Simulation summary

r2SCAN meta-GGA gives Ti3Po2O10 [C2/c, no. 15] a theoretical lowest direct bandgap of 2.78 eV and a theoretical electronic band gap Eg with SOC included of 2.16 eV.
r2SCAN meta-GGA gives Ga2Mn6CN [Fm-3m, no. 225] an unscreened Drude plasma frequency ħω_p of 1.72 eV, an energy of the lowest plasmon mode of 15.52 eV, a fraction of incident sunlight absorbed by an opaque specimen of 47 %, a daylight transmission at 10 nm thickness of 20 % and a mean imaginary part of the interband dielectric function from 800 to 2500 nm of 30.